DFT results

r2SCAN predicts that Sr12Pd6In (space group Im-3) has a number of interstitial electrons per formula unit of 1.09.
HSE06 with spin–orbit coupling predicts that holes in SbAsSe3 (space group P21/m) has a Seebeck coefficient at 300 K and a carrier concentration of 1e+18 cm⁻³ of 587 μV K⁻¹, a Seebeck coefficient at 300 K and a carrier concentration of 1e+19 cm⁻³ of 389 μV K⁻¹, a Seebeck coefficient at 300 K and a carrier concentration of 1e+20 cm⁻³ of 199 μV K⁻¹ and a Seebeck coefficient at 300 K and a carrier concentration of 1e+21 cm⁻³ of 51 μV K⁻¹.
PET-OMat, harmonic, on a structure that the potential relaxed and DFT didn't gives CsCl-type thallium iodide (space group #221) (remark: too near zero to be told from an imaginary frequency) a TO phonon frequency at Γ of 5.07 cm-1. As measured, it has a zone-centre TO phonon of 52 cm⁻¹ (CsCl type).
r2SCAN gives LaMgAg₂ (space group #194) a volume of 24.1 Å^3/atom.
the study of adsorption in HSE06 (starting from r2SCAN's structures) predicts that a (010)-oriented NiAuSb₄ surface (space group #14) has an energy of hydrogen adsorption with the Heyd–Scuseria–Ernzerhof (HSE06) functional of 0.23 eV, an energy of chlorine adsorption with the Heyd–Scuseria–Ernzerhof (HSE06) functional of -0.30 eV and a ΔΔE_ads(H − Cl) from HSE06 hybrid DFT of 0.53 eV.
PBEsol predicts that Ti₆PtAl (space group #200) has an incompressibility of 141 GPa.
r2SCAN with spin–orbit coupling gives p-type conduction in zirconium pentatelluride (space group #8) (remark: The undoped crystal's own electrons and holes change the coefficient by 10 μV/K or more up to 10¹⁸ per cm³ at 300 K, up to 10¹⁹ at 600 K and up to 10²⁰ at 900 K, and the second set's often at heavier doping and lower temperature too. Those values hang on the gap, and on giving electrons and holes the same relaxation time. r2SCAN usually makes a gap too narrow. HSE06 gives these bands a gap of 0.29 eV) a Seebeck coefficient at 900 K and a carrier concentration of 1e+18 cm⁻³ of 13 μV K⁻¹, a Seebeck coefficient at 900 K and a carrier concentration of 1e+19 cm⁻³ of 56 μV K⁻¹, a Seebeck coefficient at 900 K and a carrier concentration of 1e+20 cm⁻³ of 175 μV K⁻¹ and a Seebeck coefficient at 900 K and a carrier concentration of 1e+21 cm⁻³ of 71 μV K⁻¹.
r2SCAN with spin–orbit coupling predicts that p-type conduction in AuAsSe (space group #29) (remark: The undoped crystal's own electrons and holes change the coefficient by 10 μV/K or more up to 10¹⁹ per cm³ at 600 K and up to 10¹⁹ at 900 K, and the second set's often at heavier doping and lower temperature too. Those values, of which some even have their sign reversed, hang on the gap, and on giving electrons and holes the same relaxation time. r2SCAN usually makes a gap too narrow. HSE06 gives these bands a gap of 0.71 eV) has a Seebeck coefficient at 600 K and a carrier concentration of 1e+18 cm⁻³ of 196 μV K⁻¹, a Seebeck coefficient at 600 K and a carrier concentration of 1e+19 cm⁻³ of 424 μV K⁻¹, a Seebeck coefficient at 600 K and a carrier concentration of 1e+20 cm⁻³ of 245 μV K⁻¹ and a Seebeck coefficient at 600 K and a carrier concentration of 1e+21 cm⁻³ of 76 μV K⁻¹.
HSE06 predicts that RuPtO₄ (space group #65) (ε_biax = +2.4% in the (001) plane) (remark: doubtful: the run may have ended in a false, metastable or unconverged electronic or spin state) has a lowest Γ-point phonon frequency excluding acoustic modes (imaginary reported as negative) of -1406 cm-1.
r2SCAN predicts that Na₃Cr₂PuS₆ (space group #12) has a formation energy of -1.45 eV/atom.
HSE06 predicts that Ba₂SrNbO₆ (space group #12) has a calculated smallest direct gap of 0.41 eV.
r2SCAN+rVV10+SOC gives TaNb₂S₂Se₄ (space group #156) a D(E) averaged from about 0.2 eV below to about 0.2 eV above E_F of 0.607 states/eV per atom.
r2SCAN gives Mn₃GaVSe₈ (space group #160) (at a temperature of 300 K) (remark: metallic, and in good metals electrons carry most of the heat; the lattice part leaves out scattering by electrons, so may be too high) a lattice thermal conductivity of 1.9 W/(m K), a lattice thermal conductivity κ_l in the absence of isotopic disorder of 1.9 W/(m K), a polycrystalline lattice thermal conductivity (100 nm grain size) of 1.2 W/(m K), a thermal diffusivity due to phonons of 1.0 mm²/s, an isochoric volumetric heat capacity of 1.77 MJ/(m³ K) and a mode-heat-capacity-weighted average anharmonic linewidth as a percentage of frequency of 3.0.
r2SCAN+rVV10 predicts that amorphous Hf57Nb23Ti20 oxide (remark: a learned potential made the glass; this method failed its lab check; its conductivities tend to be low) has a diffuson thermal conductivity (Allen-Feldman) at 300 K of 0.838 W/(m K) and a thermal diffusivity κ/(ρc) at 300 K of 0.337 mm²/s.
r2SCAN+rVV10 predicts that PtAuInTe₃ (space group #63) has an imaginary part of the dielectric constant due to interband transitions at 3 eV of 14 and an imaginary part of the dielectric constant due to interband transitions at 5 eV of 5.4.
r2SCAN+rVV10 with HSE06 band edges gives P42/mnm MgF2(110) on I4/mmm Bi2O2Se(101) a valence-band edge of the film above that of the substrate of -5.77 eV and a conduction-band edge of the film above that of the substrate of 2.91 eV.
r2SCAN gives In₇Sn₂ (space group #162) a ρλ along the worst axis of 8.48 ×10⁻¹⁶ Ω m².
r2SCANh, of the electrons alone, at long wavelengths predicts that ilmenite-type zinc metatitanate (space group #148) has a birefringence of 0.209 and an index of refraction (n) of 2.224.
r2SCAN+rVV10 with HSE06 band edges gives a substitutional N impurity at the S site in ordered SrSe₀.₂S₀.₈ (space group #12) (4i site at (0.2, 0, 0.3)) (remark: further charges may be stable) a number of unpaired electrons (q = +2) of 1, a number of unpaired electrons (q = 0) of 1 and a number of unpaired electrons (q = -1) of 0.00.
r2SCAN predicts that FeRu₂ (space group #63) has a total magnetic moment per atom of 0.00 μ_B/atom.
r2SCAN+U+rVV10 gives TiBr₂F (space group #71) an electron m* (∥ b) of 1.4 m0 and an effective mass of electrons along the crystallographic a axis of 2.8 m0.
r2SCAN predicts that Cu3InS4 (space group I-42m) has a L* of 31, an a* value of -4, a b* of -19 and a chroma C* of 19.
WC gives ZrNi2Sn (space group P63/mmc) (on the lattice of ZrNi2Al) a D(E) averaged from about 0.2 eV below to about 0.2 eV above E_F of 0.711 states/eV per atom.
r2SCAN+rVV10 predicts that Ag2ZnAuCl6 (space group P1) has an effective electron mass at 13° to the [10−1] direction of 8.4 m0 and an effective electron mass at 18° to the [110] direction of 30 m0.
PBEsol gives VPtAl (space group #194) (ferromagnetic (0001) planes stacked antiferromagnetically) an a-axis length of 4.365 Å, a c of 5.182 Å, a ρ of 10.61 g/cm³ and a mean nearest-neighbour distance of 2.544 Å.
r2SCAN+rVV10 with HSE06 band edges gives the ZrSiSe/ML α-In₂Se₃ (octahedral In down) contact (remark: this method failed a lab check: a barrier's change between two contacts, against spectra) a Schottky barrier to the conduction band of -0.123 eV and a Schottky barrier to the valence band of 1.66 eV.
r2SCAN predicts that glassy Fe₀.₈₅B₀.₁₅ (remark: a learned potential made the glass) has a mass density of 7.42 g/cm³.
r2SCAN predicts that BaGd₂O₄ (space group #227) has a valence-band separation E_v1 − E_v2 within the VBM spin channel of 0.30 eV.
r2SCAN+rVV10 gives LaAgTe₂ (space group #14) a formation energy of -1.23 eV/atom.
r2SCAN+U gives CaMg₂VO₄ (space group #166) a formation energy of -2.81 eV/atom.
PBEsol gives Cu₂CdSiSe₄ (space group #121) an incompressibility of 70 GPa.
HSE06 gives a Ca antisite on the Te site in CaTe₂O₅ (space group #14) (Wyckoff 4e, x = 0.35, y = 0.14, z = 0.49) (remark: further charges may be stable) a charge-state transition level (0/2-) referenced to the VBM of 1.99 eV and a charge-state transition level (0/2-) under the CBM of 2.72 eV.